Computed values

r2SCAN+rVV10 run on film of rutile iridium oxide (100) on rhombohedral cesium dichloroiodide (101̄1) finished: shortest nearest-neighbour distance across the interface = 2.31 angstrom, interface dipole potential = -0.13 eV
r2SCAN+D3(BJ)-ATM run on ScAgCu₂F₈ (I4̄, no. 82), (001) plane strained biaxially by +3.6%, remaining dimensions unchanged finished: maximum site-projected spin moment = 0.777 μ_B, E_strained − E_unstrained = 24.52 meV per atom, mean in-plane stress σ_∥ (positive = tensile) = 8.290 GPa
HSE06 + SOC run on K₂Cu₂ThS₄ (C2/m, no. 12), valence-band holes finished: Seebeck coefficient S at T = 600 K and doping concentration 1e+18 cm⁻³ = 658 μV K⁻¹, Seebeck coefficient S at T = 600 K and doping concentration 1e+19 cm⁻³ = 460 μV K⁻¹, Seebeck coefficient S at T = 600 K and doping concentration 1e+20 cm⁻³ = 262 μV K⁻¹, Seebeck coefficient S at T = 600 K and doping concentration 1e+21 cm⁻³ = 74 μV K⁻¹
r2SCAN meta-GGA run on WMo₄Rh₅ (P4/mmm, no. 123) finished: E_f = -0.2 eV/atom